compound, symmetry, case, functional, result, experimental value
ordered Sr₀.₂₅Ca₁.₇₅Zr₃O₈, Cm, -, r2SCAN, net spin moment 0.00 μ_B/atom, -
magnesium metaniobate, P2₁/c, -, PBEsol, wavenumber of the lowest-lying optical phonon at the Brillouin zone centre (negative if imaginary) 72.37 1/cm; ε_∞ (isotropic average) 5.195; n_∞ (orientational average) 2.279, -
C2H6Se6, P21/c, -, r2SCAN+D3(BJ), formation energy from the elements 0.24 eV per atom, -
AlAm₃S₆ (aluminum americium sulfide), Cmc2₁, -, r2SCAN, magnetization 0.87 T; spin polarization at the Fermi level 100 %, -
Y-Fe-Ni compound Y₃Fe₂Ni₄, C2/m, -, r2SCAN, Y-4d N(E_F) per eV per Y atom 0.60; Fe-3d N(E_F) per eV per Fe atom 0.77; Ni-3d N(E_F) per eV per Ni atom 0.33, -
Hf₂Zr₂N₃ (hafnium zirconium nitride), C2/m, -, PET-MAD-S 1.6 (machine-learned potential), wavenumber of the lowest-lying optical phonon at the Brillouin zone centre (negative if imaginary) 119.4 1/cm, -
ZrO2, P42/nmc, -, r2SCAN, "wavenumber of the lowest-lying optical phonon at the Brillouin zone centre (negative if imaginary) 102.0 1/cm; Tr(κ_L)/3 at 300 K 5.405 W/(m K); c-axis component of the lattice thermal conductivity tensor at 300 K 4.301 W/(m K); κ_l,avg (300 K, no isotope scattering) 5.423 W/(m K)", "thermal conductivity 3 W/(m K) (tetragonal (Y-TZP), ceramic, yttria-stabilised), thermal conductivity 2.5 W/(m K) (tetragonal, ceramic, 293 K, Y2O3-stabilised (Y-TZP))"
ZnBeSe2, I-42d, +4.5% shear strain between [110] and [001], r2SCAN+D3(BJ), wavenumber of the lowest-lying optical phonon at the Brillouin zone centre (negative if imaginary) 89.57 1/cm; ε_∞ (isotropic average) 6.021; n_∞ (orientational average) 2.454, -